compound  space group  theory  result
Sc2Ni2Si  Immm  DFT-r2SCAN  ε2^inter(3 eV) 11; ε2^inter(5 eV) 8.1
ErPdGa2  Cmcm  DFT-r2SCAN  intensity reflection coefficient at 450 nm 48 %; intensity reflection coefficient at 550 nm 53 %; intensity reflection coefficient at 633 nm 54 %; intensity reflection coefficient at 650 nm 54 %
In3AlSe6  R3  DFT (LDA)  density of states N(E) averaged over approximately EF ± 0.2 eV 0.126 states/eV per atom
Sr2PtTiO6  I4/m  DFT-r2SCAN  calculated lowest direct bandgap including spin-orbit interaction 1.29 eV